## rhombohedral ZrMnO3 [#148]
AM05 results
magnetic moment per formula unit: 0.00 μB

## MnB2O4 [Pc]
r²SCAN+U results
magnetic moment per formula unit: 0.00 μB